According to r²SCAN with HSE06 band edges, aluminum on the lithium site (Al_Li) in AlLiSi2O6 (C2/c) (under the most favorable growth conditions for the defect) has a formation energy E_f of the defect with charge -4 for a Fermi level at the top of the valence band of 31.73 eV.

According to r²SCAN with HSE06 band edges, interstitial Zn in wurtzite ZnO (P63mc) (in the growth that favours it most) (remark: further charges may be stable) has a formation energy E_f of the defect with charge +2 for a Fermi level at the top of the valence band of -1.72 eV and a formation energy E_f of the defect with charge 0 for a Fermi level at the top of the valence band of 3.17 eV.

At the r²SCAN with HSE06 band edges level, interstitial H in OsGa3 (P42/mnm) (in the growth that favours it most) shows a formation energy E_f of the defect with charge +1 for a Fermi level at the top of the valence band of 0.49 eV and a formation energy E_f of the defect with charge -1 for a Fermi level at the top of the valence band of 2.22 eV.

At the r²SCAN with HSE06 band edges level, a silicon substitutional on germanium (Si_Ge) in alpha-PbO2-type GeO2 (under the most favorable growth conditions for the defect) shows a formation energy E_f of the defect with charge +2 for a Fermi level at the top of the valence band of 0.96 eV, a formation energy E_f of the defect with charge +1 for a Fermi level at the top of the valence band of -0.02 eV and a formation energy E_f of the defect with charge 0 for a Fermi level at the top of the valence band of 0.77 eV.